At the r2SCAN level, TaVWMo (F-43m) shows a ħω_p (intraband, unscreened) of 7.38 eV, a lowest plasmon energy of 15.26 eV, an opaque-surface solar absorptance α_sol of 35 %, a visible light transmission (VLT) through a 10 nm film of 18 % and an avg. Im ε_inter for λ from 800 to 2500 nm of 29.

At the HSE06 level, TmCsS2 (R-3m) shows a clamped-ion dielectric permittivity ε(∞) of 4.53, a refractive index of 2.13, a birefringence magnitude of 0.097, an electronic zero-frequency reflectivity R(0) of 0.130 and an electronic dipole polarizability of 14.3 Å³ per formula unit.

At the G0W0+BSE level, RhLiSi2O6 (R3) shows an optical gap (lowest bright exciton) of 2.880 eV and a 589 nm refractive index with excitonic contributions included of 1.988.

At the r2SCAN+U level, CoBiSeO6 (P-31c) (T = 600 K) shows a third- to second-order force ratio F3/F2 in percent at classical thermal displacements of 17, a percentage of the inverse lifetime of heat-carrying phonons due to four-phonon collisions of 14 and a percentage of κ_lat carried by phonon coherences of 15.